We ran PBE on monoclinic MgCdZn4O6 in Cm, No. 8 and found that its cell volume (Z = 2) is 311.4 Å³ and its volume per atom is 12.97 Å³.
We ran r²SCAN+rVV10 on orthorhombic niobium oxynitride in Pbca, No. 61 and found that its cell volume V (24 atoms) is 254.4 Å³.